Q: What does SevenNet-0 (machine-learned potential) give for Ni2TlS2 (I4/mmm)?
A: The cell volume (Z = 2) is 185.1 Å³ and the volume per atom is 18.51 Å³.

Q: What does DFT-r2SCAN give for GdCuSb2 (P4/nmm)?
A: The cell volume is 185.4 Å³ and the number of atoms in the cell is 8.

Task: estimate the DFT-r2SCAN result for TaW (Fd-3m).
Answer: unit cell volume 268.2 Å³ and number of atoms in the cell 16

Q: What does PET-MAD-S 1.6 (machine-learned potential) give for NbW (Pm-3m)?
A: The conventional cell volume is 34.07 Å³ and the number of formula units Z is 1.

Q: What does DFT-PBEsol give for MgCd3S4 (I-42m)?
A: The volume of the unit cell is 384.9 Å³, the number of formula units Z is 2 and the volume per atom is 24.06 Å³.

Task: estimate the DFT-HSE06 result for Zn3BeS4 (R3m).
Answer: conventional cell volume (hexagonal axes) 445.2 Å³ and number of formula units Z 3

Task: estimate the DFT-PBEsol result for BiNbO4 (P2/c).
Answer: unit cell volume (Z = 2) 156.5 Å³ and volume per atom 13.04 Å³

Task: estimate the DFT-PBE result for RbPb2Cl5 (P21/c).
Answer: volume of the unit cell 971.8 Å³, number of formula units Z 4 and volume per atom 30.37 Å³

Q: What does DFT-PBEsol give for Sc2Ni2Sn (P4/mbm)?
A: The unit-cell volume is 164.4 Å³ and the number of atoms in the cell is 10.

Q: What does DFT-PBEsol give for Sr6SnO8 (Fm-3m)?
A: The cell volume V (Z = 4) is 1030 Å³.

Task: estimate the DFT-PBEsol result for BeGeSb2 (I-42d).
Answer: cell volume 400.5 Å³ and number of atoms in the cell 16

Q: What does WC give for ZrRu2Sn (Fm-3m)?
A: The cell volume is 263.0 Å³ and the number of formula units Z is 4.

Q: What does DFT-PBE give for CaB2O4 (I-4)?
A: The conventional cell volume is 135.4 Å³ and the number of atoms in the cell is 14.

Q: What does DFT-PBEsol give for Sn3STe2 (P-3m1)?
A: The volume of the conventional unit cell is 170.2 Å³ and the number of atoms in the cell is 6.

Task: estimate the DFT-PBEsol result for TaCo4 (I4/m) (remark: doubtful: it relaxed to a cell whose proportions differ from the given one's by over 8%).
Answer: cell volume (10 atoms) 114.8 Å³ and volume per atom 11.48 Å³

Task: estimate the r²SCAN+rVV10 result for RbNaZrSe3 (C2/c).
Answer: cell volume V (Z = 4) 723.6 Å³